r2SCAN run on MgHf2Au6 [C2/m] finished: plasma energy = 3.95 eV, Fermi velocity v_F (rms) = 6.03 ×10⁵ m/s, λ × ρ_0 = 20.9 ×10⁻¹⁶ Ω m², minimum unscreened plasma frequency = 3.12 eV, ħω_p (max) = 4.68 eV, ρ_0λ along the best axis = 15.4 ×10⁻¹⁶ Ω m²
r²SCAN+rVV10 run on Ac2SiI2 [R-3m, no. 166], absolute temperature 600 K finished: κ_lat (a axis) = 1.8 W/(m K), lattice thermal conductivity κ_l in the b direction = 1.8 W/(m K), phonon thermal conductivity parallel to c = 0.33 W/(m K)